{"formula": "CaAu4Al3", "sg": "P4/mmm", "xc": "r²SCAN", "shortest Au–Al bond length [Å]": 2.55, "shortest Ca–Al bond length [Å]": 3.37}
{"formula": "Y5Ni2Cu", "sg": "I4/mcm", "xc": "r²SCAN", "NN Ni–Ni separation [Å]": 2.64, "shortest Y–Ni bond length [Å]": 2.85, "shortest Y–Cu bond length [Å]": 3.17}
{"formula": "Ba3PbCl8", "sg": "I4/mmm", "xc": "r2SCAN+rVV10", "shortest Pb–Cl bond length [Å]": 3.05, "shortest Ba–Cl bond length [Å]": 3.14}
{"formula": "Rb3NpF8", "sg": "I4/mmm", "xc": "r2SCAN+U", "shortest Np–F bond length [Å]": 2.19, "shortest Rb–F bond length [Å]": 2.83}
{"formula": "KBOF2", "sg": "P2_1/c", "xc": "r²SCAN", "shortest B–O bond length [Å]": 1.42, "shortest B–F bond length [Å]": 1.45, "shortest K–F bond length [Å]": 2.65, "shortest K–O bond length [Å]": 2.65}
{"formula": "Ba2Mg6AgAl", "sg": "R-3m", "xc": "r²SCAN", "shortest Mg–Ag bond length [Å]": 2.64, "shortest Mg–Al bond length [Å]": 2.84, "shortest Ba–Mg bond length [Å]": 3.85}
{"formula": "Ca4NiZn", "sg": "C2/c", "xc": "r²SCAN", "shortest Ca–Ni bond length [Å]": 2.93, "shortest Ca–Zn bond length [Å]": 3.15}
{"formula": "Ga7AlO12", "sg": "P-1", "xc": "r²SCAN", "shortest Ga–O bond length [Å]": 1.83, "shortest Al–O bond length [Å]": 1.87}
{"formula": "Ca2IrZn3Ga4", "sg": "P-4m2", "xc": "r²SCAN", "shortest Zn–Ga bond length [Å]": 2.47, "shortest Ir–Ga bond length [Å]": 2.50, "shortest Ca–Zn bond length [Å]": 3.18}
{"formula": "CsLi2Cd2Cl7", "sg": "I4/mmm", "xc": "r2SCAN+rVV10", "shortest Li–Cl bond length [Å]": 2.56, "shortest Cd–Cl bond length [Å]": 2.57, "shortest Cs–Cl bond length [Å]": 3.70}
{"formula": "Sc4ZrAl", "sg": "Cmmm", "xc": "r²SCAN", "shortest Sc–Zr bond length [Å]": 3.07, "shortest Sc–Al bond length [Å]": 3.09, "NN Sc–Sc separation [Å]": 3.12}
{"formula": "tetragonal TlInTe2", "sg": "I4/mcm", "xc": "r2SCAN+rVV10", "shortest In–Te bond length [Å]": 2.83, "NN Tl–Tl separation [Å]": 3.61}